First-principles data

Crystal; Space group; Case; Theory; Remark; Formation energy [eV]
wurtzite CdS; P63mc; neutral S vacancy, 36-atom cell, Cd-rich; PBEsol; -; 1.4
Al3GaPAs3; #160; neutral aluminum-on-phosphorus antisite, 32 atoms per supercell, pure elements as reference; PBE; doubtful; 2.8
RuCuAl4; I422; neutral Ru-on-Cu antisite, 24-atom cell, from the pure elements; PET-OMAD-S (machine-learned potential); -; -0.3
GeS; R3m; neutral Ge vacancy, 32-atom cell, S-rich; RPBE; doubtful: it includes the strain energy of another functional's geometry; -0.3